Computed values

SevenNet-l3i5 (machine-learned potential) gives Tl₃BiF₆ (Fm3̄m) a cell volume of 938.3 Å³ and a number of atoms in the cell of 40.
PET-OMat-S (machine-learned potential) gives B-phase vanadium dioxide a cell volume of 288.4 Å³, a number of atoms in the cell of 24 and a volume per atom of 12.01 Å³.
PBEsol gives SrSnSe₃ (P6₃/mmc) a cell volume of 273.1 Å³ and a number of atoms in the cell of 10.
SevenNet-l3i5 (machine-learned potential) gives AsAlN₂ (P3m1) (remark: doubtful: it relaxed to a cell whose proportions differ from the given one's by over 8%) a cell volume (4 atoms) of 51.30 Å³.
PBE gives HgZn₇S₆Se₂ (Cm) a cell volume of 696.6 Å³ and a number of formula units Z of 2.
r2SCANh gives Zn₂₆GaS₂₇ (F4̄3m) a cell volume of 4270 Å³ and a number of atoms in the cell of 216.
SG4 gives Mg₃Ir₂RhSn₃ (P6̄2m) a cell volume of 158.2 Å³ and a number of atoms in the cell of 9.
r²SCAN predicts that Pd8In2Bi (C2/m) has a cell volume (Z = 2) of 367.0 Å³ and a volume per atom of 16.68 Å³.
r2SCAN+D3(BJ) gives Al₄Se₅S (Cm) a cell volume of 444.9 Å³, a number of atoms in the cell of 20 and a volume per atom of 22.25 Å³.
r²SCAN gives La₂CuZn₄Si₃ (P4̄m2) a cell volume of 183.1 Å³ and a number of formula units Z of 1.
BEEF-vdW predicts that LaCo2Ga (P63/mmc) has a cell volume of 151.0 Å³ and a number of atoms in the cell of 8.
PET-OMAD-S (machine-learned potential) predicts that GaPO₄ (gallium phosphate) (F4̄3m) has a cell volume (Z = 4) of 453.1 Å³ and a volume per atom of 18.88 Å³.
PBEsol predicts that Sc₂InAlN₄ (C2/m) has a cell volume of 173.0 Å³ and a number of formula units Z of 2.
PET-MAD-S 1.6 (machine-learned potential) predicts that CsSnBrCl₂ perovskite (P4/mmm) has a cell volume (5 atoms) of 180.9 Å³.
r²SCAN predicts that V₈Ga₄CN₃ (P3̄m1) has a cell volume of 186.1 Å³ and a number of atoms in the cell of 16.
MACE-MPA-0 (machine-learned potential) gives MgLaGe₂ (P4/mmm) a cell volume of 93.24 Å³ and a number of atoms in the cell of 4.
rev-vdW-DF2 gives Fe₂ClI₅ (Amm2) a cell volume of 497.2 Å³ and a number of formula units Z of 2.
PBEsol+D3(BJ) predicts that zinc-blende aluminum phosphide has a cell volume of 161.4 Å³, a number of formula units Z of 4 and a volume per atom of 20.18 Å³.
HSE06 predicts that InAl₃N₃Sb (Cm) has a cell volume of 257.2 Å³ and a number of atoms in the cell of 16.
PET-MAD-S 1.6 (machine-learned potential) predicts that zinc-blende GaP (F-43m) has a cell volume (8 atoms) of 161.7 Å³.
PBE+D3(BJ) gives AlBNSb (P-6m2) a cell volume (4 atoms) of 70.58 Å³.
vdW-DF-C09 gives BaZn₂As₂ (P3̄m1) a cell volume (5 atoms) of 118.8 Å³.
r²SCAN gives KAg3F3 (C2/m) a cell volume of 462.0 Å³ and a number of formula units Z of 4.
HSE06 gives IrCu₂Al₃ (P3̄m1) a cell volume (Z = 1) of 79.69 Å³.